PET-OMat-S (machine-learned potential) predicts that NiCo2GeSi2 [P4mm] has a unit-cell volume of 70.51 Å³ and a number of atoms in the cell of 6.

r2SCAN gives In5N2PAs2 [Cm] a unit-cell volume of 438.7 Å³ and a number of atoms in the cell of 20.

PBE gives Ho3Mn4Ga4 [I-43m] a unit-cell volume of 421.3 Å³ and a number of formula units Z of 2.

r2SCAN predicts that ZrPd2Zn3 [P4mm] has a unit-cell volume (6 atoms) of 92.71 Å³.

PBE gives cubic perovskite potassium trifluoromagnesate [Pm-3m] a unit-cell volume (5 atoms) of 66.24 Å³.

r2SCAN gives dialuminum trisulfide [Cc] a unit-cell volume of 435.6 Å³, a number of atoms in the cell of 20 and a volume per atom of 21.78 Å³.

PET-MAD-S 1.6 (machine-learned potential) predicts that RbLiH2BrCl3 [P1] has a unit-cell volume of 194.3 Å³, a number of atoms in the cell of 8 and a volume per atom of 24.29 Å³.

MS0 gives V2Pt3Zn [P4/mmm] a unit-cell volume (6 atoms) of 82.74 Å³.

r2SCAN predicts that ZrRh2Pt [P4/mmm] has a unit-cell volume of 61.88 Å³ and a number of formula units Z of 1.

PET-OMat-S (machine-learned potential) predicts that SrCa3Ag6Ga2 [R3m] has a unit-cell volume (hexagonal axes) of 816.6 Å³, a number of formula units Z of 3 and a volume per atom of 22.68 Å³.

HSE06 gives NaAuSe2 [P21/c] a unit-cell volume of 396.2 Å³ and a number of atoms in the cell of 16.

r²SCAN+rVV10 predicts that Hf4C2SbP [P-6m2] has a unit-cell volume (8 atoms) of 128.7 Å³ and a volume per atom of 16.09 Å³.

r²SCAN, at 300 K with vibrations gives cubic strontium difluoride a unit-cell volume (12 atoms) of 197.9 Å³.

rev-vdW-DF2 predicts that TiZrN2 [P4/mmm] has a unit-cell volume (4 atoms) of 43.57 Å³.

HSE06 gives Ba3CaSe4 [Cmmm] a unit-cell volume of 543.5 Å³ and a number of formula units Z of 2.

PBE gives K2NaNb3S9 [P3m1] a unit-cell volume of 359.9 Å³ and a number of atoms in the cell of 15.

r²SCAN+rVV10 predicts that Sn3Te2S2 [C2/m] has a unit-cell volume (Z = 2) of 402.1 Å³ and a volume per atom of 28.72 Å³.

PBE gives FeB-type titanium monosilicide a unit-cell volume (8 atoms) of 119.3 Å³.

r2SCAN predicts that Rb2LiLaBr6 [Fm-3m] has a unit-cell volume of 1416 Å³, a number of formula units Z of 4 and a volume per atom of 35.39 Å³.

PBEsol predicts that CaMgLa2 [P4mm] has a unit-cell volume of 131.7 Å³, a number of formula units Z of 1 and a volume per atom of 32.91 Å³.

PET-OMat-S (machine-learned potential) predicts that Co4Pt5 [I4/mmm] has a unit-cell volume of 247.1 Å³ and a number of atoms in the cell of 18.

MACE-MPA-0+D3(BJ) (machine-learned potential) predicts that CaMgOS [Cm] (remark: doubtful: the cells may differ in a second way, such as a distortion that only some of them made, so their differences needn't come from the stated change) has a unit-cell volume of 586.1 Å³, a number of atoms in the cell of 32 and a volume per atom of 18.32 Å³.

HSE06 predicts that vanadium(II) oxide [P63/mmc] has a unit-cell volume of 79.84 Å³ and a number of formula units Z of 4.

r²SCANh predicts that CsKMnFe4O9 [Cmcm] has a unit-cell volume of 849.9 Å³ and a number of atoms in the cell of 64.